Simulation summary

| formula | case | functional | remark | result |
|---|---|---|---|---|
| amorphous aluminum-oxygen (40 at.% Al and 60 at.% O) | nitrogen at an interstitial site (N$_{\mathrm{i}}$), mean value for the sites sampled | HSE06 hybrid DFT | this method missed its lab check; a learned potential made the glass | vertical level above valence band (charge +1 to 0) 4.52 eV; vertical level below conduction band (charge +1 to 0) 0.97 eV; vertical level above valence band (charge 0 to -1) 4.85 eV; vertical level below conduction band (charge 0 to -1) 0.61 eV; vertical level above valence band (charge -1 to 0) 0.94 eV; vertical level below conduction band (charge -1 to 0) 4.56 eV |
| amorphous Si2N2O | Eu on Si's site, mean over sites | HSE06 hybrid DFT | this method missed its lab check in oxides; a learned potential made the glass; only 1 of 6 sites gave a value | vertical level above valence band (charge 0 to -1) 2.49 eV; vertical level below conduction band (charge 0 to -1) 2.65 eV; vertical level above valence band (charge -1 to 0) 0.57 eV; vertical level below conduction band (charge -1 to 0) 4.56 eV |